First-principles data

Crystal & Space group & Method & Result \\
\hline
MgCd3Se4 & R3m, #160 & PET-OMat-S (machine-learned potential) & unit cell volume (hexagonal axes) 699.4 Å³; number of formula units Z 3 \\
Pb2O3 & Pcca, #54 & r2SCAN & volume of the conventional unit cell 325.2 Å³; number of formula units Z 4; volume per atom 16.26 Å³ \\
MgGeZn2S2O2 & Pmm2, #25 & r2SCAN & unit-cell volume 148.0 Å³; number of formula units Z 1 \\
LaPdSi & I41md & HSE06 & unit cell volume (12 atoms) 267.5 Å³; volume per atom 22.29 Å³ \\
As2Te2S & R-3m, #166 & r²SCAN+rVV10 & unit cell volume (hexagonal axes, Z = 3) 384.4 Å³; volume per atom 25.63 Å³ \\
Y3In2BN6 & P4mm & PBE & unit-cell volume 162.0 Å³; number of formula units Z 1 \\
CaIr3B & Pm-3m, #221 & AM05 & cell volume V (Z = 1) 71.88 Å³ \\
ordered ZnS0.5Se0.5 & P3m1, #156 & PET-MAD-S 1.6 (machine-learned potential) & volume of the unit cell 253.6 Å³; number of atoms in the cell 12 \\
A15 Mo3Sn & Pm-3n & r2SCAN & unit cell volume 132.1 Å³; number of atoms in the cell 8 \\
β-Ge3N4 & P63/m & PBE & unit-cell volume 180.1 Å³; number of formula units Z 2 \\
ordered In0.5Ga0.5P0.75As0.25 & Cmm2, #35 & LDA & unit-cell volume 365.3 Å³; number of atoms in the cell 16 \\
SrB2PtO6 & R-3, #148 & PET-MAD-S 1.6 (machine-learned potential) & volume of the unit cell (hexagonal axes) 347.0 Å³; number of formula units Z 3 \\
NaAg3ZrSe2S2 & Cmm2, #35 & BLYP & conventional cell volume (18 atoms) 524.8 Å³; volume per atom 29.15 Å³ \\
WNbS4 & P-6m2, #187 & rev-vdW-DF2 & unit cell volume 111.4 Å³; number of atoms in the cell 6 \\
Sr2Ga2Si2PN5 & P1, #1 & r²SCAN+SOC & unit cell volume 170.1 Å³; number of formula units Z 1 \\
Cu & - & MEAM (force field) & unit cell volume 47.17 Å³; number of atoms in the cell 4; volume per atom 11.79 Å³ \\
MnGeTe2 & I41/amd, #141 & r²SCAN+rVV10 & volume of the unit cell (Z = 4) 403.4 Å³; volume per atom 25.21 Å³ \\
SnTe5 & P-3m1 & r²SCAN+rVV10 & unit cell volume (6 atoms) 188.1 Å³; volume per atom 31.35 Å³ \\
CdZnS2 & Pmc21, #26 & r2SCAN & conventional cell volume 178.6 Å³; number of formula units Z 2 \\
Cs5Ge3 & C2 & r2SCAN & unit cell volume 7685 Å³; number of atoms in the cell 128 \\
Sr3Ag3Zn8 & Immm, #71 & r2SCAN & cell volume (Z = 2) 573.4 Å³; volume per atom 20.48 Å³ \\
AgAu4PdSn2 & Pmm2, #25 & SG4 & conventional cell volume 143.2 Å³; number of atoms in the cell 8 \\
CsLi2Cl3 & Cmcm & PBEsol & volume of the unit cell (24 atoms) 622.8 Å³ \\
CoPtSi4 & R-3m & r2SCAN & cell volume (hexagonal axes, 36 atoms) 509.6 Å³ \\